Ag2Au9Ga4 (P-3m1) / DFT-r2SCAN / DOS at EF: 0.33 per eV per atom
Sc₂Fe₃Si₄ (P2₁/c, #14) / DFT-r2SCAN / DOS at EF: 0.47 per eV per atom
Sr₆Zn₅In (Cmmm, #65) / DFT-r2SCAN / DOS at EF: 0.67 per eV per atom
Pt2HfSn (Cmcm) / DFT-r2SCAN / DOS at EF: 0.41 per eV per atom
TaIrGa (P-6m2, #187) / DFT-r2SCAN / DOS at EF: 0.35 per eV per atom
Zr2SiAsSe2 (P-4m2) / r²SCAN+rVV10 / DOS at EF: 0.32 per eV per atom
Fe₄Ir₅Ga (P4/mmm, #123) / DFT-r2SCAN / DOS at EF: 0.25 per eV per atom
Am₂MoN₄ (Fddd, #70) / DFT-r2SCAN / DOS at EF: 0.53 per eV per atom
AcPaPt₂Ge₂ (P-3m1, #164) / DFT-r2SCAN / DOS at EF: 0.13 per eV per atom
BaPd₂Si (P6₃/mmc, #194) / DFT-r2SCAN / DOS at EF: 0.57 per eV per atom
La₅PTe₄ (I4/mmm, #139) / r²SCAN+rVV10 / DOS at EF: 0.54 per eV per atom
TiVIr₂ (P4/mmm, #123) / DFT-r2SCAN / DOS at EF: 0.70 per eV per atom
LaYIr4Si4 (P4/mmm) / DFT-r2SCAN / DOS at EF: 0.35 per eV per atom
Zr₃RhPt₂ZnAl₂ (Amm2, #38) / DFT-r2SCAN / DOS at EF: 0.59 per eV per atom
CaIn₂ (P6₃/mmc, #194) / DFT-r2SCAN / DOS at EF: 0.12 per eV per atom
HoPtSn (P-62m, #189) / DFT-r2SCAN / DOS at EF: 0.28 per eV per atom
VTeSe₄ (C2/m, #12) / r²SCAN+rVV10 / DOS at EF: 0.18 per eV per atom
Ba3Pd3Au (C2/m) / DFT-r2SCAN / DOS at EF: 0.30 per eV per atom
Pt₉AgIn₂ (P4/mmm, #123) / DFT-r2SCAN / DOS at EF: 1.00 per eV per atom
Co₆GaB₂ (Immm, #71) / DFT-r2SCAN / DOS at EF: 0.74 per eV per atom
LaSc5Ru4 (P4/mmm) / DFT-r2SCAN / DOS at EF: 0.73 per eV per atom
Ta₄VMo₅ (P4/mmm, #123) / DFT-r2SCAN / DOS at EF: 0.64 per eV per atom
Zr₂CoRh (Pmn2₁, #31) / DFT-r2SCAN / DOS at EF: 0.49 per eV per atom
Y3Mg2Pt3In (Amm2) / DFT-r2SCAN / DOS at EF: 0.67 per eV per atom